Simulation summary

As2 Cd1 Cu1 Hg1 O8 in P1 by SevenNet-l3i5 (machine-learned potential) → unit cell volume (13 atoms) 193.0 Å³
cesium tetrachloromercurate (Cs2HgCl4) in Pnma by r²SCAN+D4 → cell volume 1000 Å³, number of atoms in the cell 28